Simulation summary

Formula; Symmetry; Functional; Result
Bi2MgPdO6; P21/c; DFT-r2SCAN; "modulus of rigidity (G) 64.9 GPa; Young's modulus of elasticity 160 GPa; Poisson's ratio σ 0.23; density 8.63 g cm⁻³; bulk modulus 98.1 GPa; universal anisotropic index 0.17"
Si0.28125Ge0.71875/Ge heterojunction, strained to Ge0.90625Sn0.09375 (001); -; HSE06 + SOC; "conduction band offset (Ge relative to Si0.28125Ge0.71875) 0.118 eV; valence band offset (Si0.28125Ge0.71875 relative to Ge) -0.144 eV; calculated band gap of Si0.28125Ge0.71875 0.533 eV; calculated band gap of Ge 0.506 eV"
hexagonal N2Sc3Zn; P63/mmc; DFT-r2SCAN; volume per atom 14.3 A^3/atom
MgCuAu3; C2/c; DFT-r2SCAN; "CIELAB lightness L* 87; colour parameter a* 6; b* value 11; chroma C* 13"